DFT results

We ran LAK on Ca3Al2Si3O12 (Ia-3d) and found that its enthalpy of formation is -3.29 eV per atom. Experiment gives it a formation enthalpy of -6646.2 kJ/mol (grossular, 298 K). We ran r²SCAN+rVV10 and r²SCAN on brucite MDH (#164) and found that its Fröhlich α (electrons) is 2.12, its electron polaron binding energy E_p is 192 meV, its electron effective mass including polaronic renormalisation is 0.69 m_e, its Frohlich coupling strength for holes is 5.55 and its average longitudinal optical (LO) phonon energy is 88 meV.